First-principles data

Compound, Space group, Functional, Result, experimental value
NdGaGe2O7, "P21/c, no. 14", r2SCAN meta-GGA, hole effective mass along a 1.9 mₑ; hole effective mass along b 5.9 mₑ; effective mass of holes along c* 39 mₑ, -
C12H12Cl3N2Sb, "P-1, no. 2", r²SCAN+rVV10, hole mass m_h at 13 degrees from [110] 2.7 mₑ; hole mass m_h at 15 degrees from [1−10] 5.2 mₑ; hole eff. mass (7° from ab-plane normal) 17 mₑ, -
Ca5Ga2P6, Pbam, r2SCAN meta-GGA, hole mass parallel to the c-axis 0.23 mₑ; hole effective mass along b 1.7 mₑ; hole effective mass along a 47 mₑ, -
Li11Co2O8, "Pmm2, no. 25", r²SCAN+U, hole effective mass along a 47 mₑ, -
RbAgTmCl5, "C2/c, no. 15", r²SCAN+rVV10, hole effective mass perpendicular to the bc plane 2.3 mₑ; hole effective mass along b 3.2 mₑ; hole mass parallel to the c-axis 4.4 mₑ, -
Fe4(C2O4)(PO4)2·2H2O, "P21/c, no. 14", r²SCAN+U+rVV10, m* of holes at 25° from the normal to (100) 32 mₑ, -
RbAuH2F8, "C2/m, no. 12", r²SCAN+rVV10, hole effective mass along a 2.6 mₑ; hole effective mass along b 3.0 mₑ; effective mass of holes along c* 42 mₑ, -
C4H16Cl2CuN4O8, "P-1, no. 2", r²SCAN+rVV10, effective mass of holes in the [01−1] direction 5.6 mₑ, -
Pb4GeTeS4, R3m, r²SCAN+rVV10, effective mass of holes in the a–b plane 0.22 mₑ; hole mass parallel to the c-axis 0.15 mₑ, -
GdScO3, P63/mmc, r2SCAN meta-GGA, effective mass of holes in the a–b plane 3.3 mₑ; hole mass parallel to the c-axis 1.2 mₑ, -
KScGeCl6, "P-31c, no. 163", r²SCAN+rVV10, effective mass of holes in the a–b plane 14 mₑ; hole mass parallel to the c-axis 26 mₑ, -
PbSe, "P63/mmc, no. 194", r²SCAN+rVV10, effective mass of holes in the a–b plane 0.37 mₑ; hole mass parallel to the c-axis 0.17 mₑ, PbSe (Fm-3m): hole mass 0.34 m_e (300 K)
Pm(CN2)Cl, P21/m, r2SCAN meta-GGA, m* of holes at 11° from the a-axis 1.5 mₑ; hole effective mass along b 5.6 mₑ; hole eff. mass (11° from ab-plane normal) 11 mₑ, -
Ba2(O2)F6, "P-1, no. 2", r2SCAN meta-GGA, effective hole mass at 26 degrees from the direction perpendicular to the a–c plane 2.6 mₑ; hole mass m_h at 18 degrees from [1−1−1] 42 mₑ, -
NaLiCl2, "P4/mmm, no. 123", r2SCAN meta-GGA, effective mass of holes in the a–b plane 2.6 mₑ; hole mass parallel to the c-axis 2.6 mₑ, -
CaCoF5, P21/c, r²SCAN+U, hole effective mass along b 24 mₑ; hole mass m_h at 19 degrees from [101] 27 mₑ; effective mass of holes in the [10−1] direction 49 mₑ, -